Calculated properties

Formula & Space group & Case & Theory & Remark & Result \\
\hline
BaAgPSe4 & I-4 & - & r²SCAN & doubtful: it relaxed to a cell whose proportions differ from the given one's by over 8% & CBM effective mass 1.95 m0 \\
Fe$_{11}$Co$_{7}$Al$_{2}$ & P-4m2 & - & r²SCAN & - & largest site-resolved magnetic moment 3.00 μB; magnetisation μ$_{0M}$ 2.03 T; absolute spin polarisation at the Fermi level 15 %; min(E$_{non}$-FM) − E$_{FM}$ 78 meV per magnetic atom \\
KB$_{5}$C & P3$_{1}$ & - & r2SCAN+rVV10 & - & shear modulus of elasticity 132 GPa; Young modulus 310 GPa \\
CeBiCl6 & C2/m & - & r2SCAN+rVV10 & - & 300 K effective density of valence-band states N$_{V}$ 3.4e+21 cm^-3; energy offset ΔE to the next same-spin valence band 2.14 eV; absolute VBM↑–VBM↓ separation 2.13 eV \\
SrZrN$_{2}$(10-14) surface & R-3m & - & the study of adsorption in HSE06 (starting from r2SCAN's structures) & at this coverage & adsorption energy E$_{ads}$ of H at the HSE06 level -0.26 eV \\
La$_{2}$FeAl & Cm & - & r²SCAN & - & C11 94.5 GPa; C12 27.5 GPa; C13 17.3 GPa; C22 48.8 GPa; C23 12.8 GPa; C33 32.0 GPa \\
rutile germanium dioxide & P4$_{2}$/mnm & N substitutional on O adjacent to a N substitutional on O & HSE06 & the host may rearrange around N_O–N_O(+4); the host may rearrange around N_O(+4) & complex binding energy for $\mathrm{N_{O}}$ (q = 0) + $\mathrm{N_{O}}$ (q = +4) -> ($\mathrm{N_{O}}$-$\mathrm{N_{O}}$) (q = +4) (energy cost of separating the pair) 3.02 eV \\
BaAg$_{2}$BiS$_{4}$ & I-42m & - & r2SCAN+rVV10 & - & plasma frequency ω$_{p}$ 2.53 eV; rms Fermi velocity ⟨v_F²⟩^(1/2) 5.02 ×10⁵ m/s; ρ$_{0}$ × λ 41.2 ×10⁻¹⁶ Ω m²; smallest intraband plasma frequency 0.65 eV; maximum Drude plasma frequency 3.06 eV; product of resistivity and electron mean free path along the most favourable axis 28.3 ×10⁻¹⁶ Ω m² \\
LiGdOSe & P4/nmm & - & r²SCAN & - & n-type DOS effective mass 3.5 m0; N$_{c}$ at room temperature 1.6e+20 cm^-3; splitting between the lowest CB and the next like-spin CB 0.17 eV; valence-band hole effective mass 0.75 m0; valence band DOS mass 3.8 m0; 300 K effective density of valence-band states N$_{V}$ 1.8e+20 cm^-3 \\
CuAlTeSe & Cc & Si substitutional on Al, in the growth limit that most favours this defect & r2SCAN with HSE06 band edges & - & energy of defect formation with the Fermi level at the gap centre 1.16 eV \\
Ga4AlP3As2 & Imm2 & - & GGA-PBEsol & doubtful & CBM effective mass 0.34 m0 \\
Sr$_{2}$Au$_{2}$In & P4/mbm & - & r²SCAN & - & strontium electric field gradient (V$_{zz}$) -2.56 ×10²¹ V/m²; Sr-site field-gradient asymmetry parameter 0.89; Sr quadrupolar coupling constant C$_{Q}$ (absolute value) 18.9 MHz; highest nuclear quadrupole resonance frequency of strontium 2.93 MHz; indium electric field gradient (V$_{zz}$) 5.15 ×10²¹ V/m²; In-site field-gradient asymmetry parameter 0.00 \\
Ni(SO$_{4}$)$_{2}$ & C2/m & - & HSE06 & - & max. abs. magnetic moment per Ni atom (within atomic spheres) 0.12 μB \\
Ti3VCo2 & P4/mmm & - & r²SCAN & - & Co quadrupolar coupling constant C$_{Q}$ (absolute value) 18.9 MHz; highest nuclear quadrupole resonance frequency of cobalt 4.05 MHz \\
P63mc Ru7B3(10-10) on Pnma PbCl2(001) & - & - & r2SCAN+rVV10 & this method failed a lab check: work of separation & W$_{sep}$ 1.18 J/m^2 \\
BaAu$_{2}$F$_{8}$ & I422 & - & r²SCAN & - & formation energy per atom -2.08 eV/atom \\